Calculations on SrMgO2 [P4/mmm] with rigid-ion Morse (force field) yield a volume of the unit cell of 55.92 Å³, a number of atoms in the cell of 4 and a volume per atom of 13.98 Å³. Calculations on AgGaSnSe4 [I-4] with r2SCAN+rVV10 yield a volume of the unit cell (14 atoms) of 370.4 Å³. Calculations on CsRbPdGe2 [P-6m2] with r²SCAN yield a volume of the unit cell of 223.3 Å³ and a number of formula units Z of 1. With r²SCAN, we obtain for ε-NbN [P63/mmc] a volume of the unit cell (8 atoms) of 85.68 Å³ and a volume per atom of 10.71 Å³. With r2SCAN+rVV10, we obtain for TiS2 [R-3m] a volume of the unit cell (hexagonal axes, 81 atoms) of 1562 Å³. Calculations on CaCu2As2 [I4/mmm] with r2SCAN+rVV10 yield a volume of the unit cell of 175.9 Å³, a number of formula units Z of 2 and a volume per atom of 17.59 Å³. With MACE-MPA-0 (machine-learned potential), we obtain for MoRh [P4/mmm] a volume of the unit cell (Z = 1) of 29.67 Å³. Calculations on FeRuAl4 [Cmmm] with r²SCAN yield a volume of the unit cell of 157.7 Å³, a number of formula units Z of 2 and a volume per atom of 13.14 Å³.